First-principles data

MnAl [Pm-3m], under biaxial strain of +0.5% in the (110) plane by r2SCAN-L => net magnetic moment μ 0.96 Bohr magnetons per atom
NaLaAl4Si4 [C2/m] by DFT-r2SCAN => net magnetic moment μ 0.00 Bohr magnetons per atom
Ni3IrTe8 [C2/m] by r2SCAN+rVV10 => net magnetic moment μ 0.00 Bohr magnetons per atom
Cu2GaCrO4 [P-3m1] by r2SCAN+U => net magnetic moment μ 0.00 Bohr magnetons per atom
Ba6Pt2TlBi [Amm2] by r2SCAN+rVV10 => net magnetic moment μ 0.00 Bohr magnetons per atom
RuI3 [C2/m] by DFT-HSE06 => net magnetic moment μ 0.25 Bohr magnetons per atom
Nb6VCr [I4/mmm] by DFT-r2SCAN => net magnetic moment μ 0.01 Bohr magnetons per atom
Pd9NiAg2 [P4/mmm], under biaxial strain of -2% in the (001) plane by TM (remark: doubtful: the k-mesh, or the interpolation on it, may be too coarse) => net magnetic moment μ 0.14 Bohr magnetons per atom